Calculated properties

Compound & Symmetry & System & Theory & Remark & Result \\
\hline
monoclinic Au2SbSe & Cm, no. 8 & - & r2SCAN & - & formation energy from the elements -0.04 eV/atom \\
TlHfPS5 & P-1 & - & r2SCAN+rVV10 & - & convex hull distance ΔE_hull 0.0 meV atom⁻¹; cohesive energy E_c 4.44 eV/atom; ρ 4.78 g cm⁻³; E_form (SOC) -0.919 eV/atom \\
monoclinic TlBaPS4 & P2_1/m, no. 11 & - & r2SCAN+rVV10 & - & V_zz(P) 1.34 ×10²¹ V/m²; P-site field-gradient asymmetry parameter 0.65 \\
Nb2RhAl3 & P63/mmc & neutral Al vacancy, 36-atom cell, from the pure elements & r2SCAN-L & doubtful: it includes the strain energy of another functional's geometry & formation enthalpy 2.93 eV \\
Cs3Al2H9 & P63/mmc & - & r2SCAN & - & theoretical lowest direct bandgap 3.95 eV \\
monoclinic Nd2(HPO3)3·H2O & P2_1/c, no. 14 & - & r2SCAN & - & shear modulus 28.8 GPa; E 73.7 GPa; lateral contraction ratio ν 0.28; ρ 3.82 g cm⁻³; B 53.3 GPa; universal anisotropy 0.51 \\
tetragonal YAgIn2 & I4/mmm, no. 139 & - & r2SCAN & - & ρ 7.70 g cm⁻³; energy relative to the most stable decomposition products 2 meV atom⁻¹; cohesive energy E_c 3.42 eV/atom; total density of states (TDOS) at E_F 0.31 per eV per atom \\
ZnMnTa2O8 & C2 & - & r2SCAN+U & - & Ta–O nearest-neighbor distance 1.79 Å; Mn–O nearest-neighbor distance 1.85 Å; Zn–O nearest-neighbor distance 1.99 Å \\
monoclinic BaPdScTe3 & P2_1/m, no. 11 & - & r2SCAN+rVV10 & - & V/N 30.4 Å3/atom \\
CaSn2O3 & Pnma & - & r2SCAN+rVV10 & - & hole density-of-states effective mass 2.7 m_e; N_V (300 K) 1.1e+20 cm^-3; energy separation between the two highest valence bands 0.15 eV \\
PbSe(110) [Fm-3m]/ZnTe(110) [F-43m] stack & - & - & r2SCAN+rVV10 with HSE06 band edges & - & conduction band offset (film relative to the substrate) -1.64 eV \\
La2MnAl3 & R-3m & - & r2SCAN & - & density of states at the Fermi level 0.56 per eV per atom \\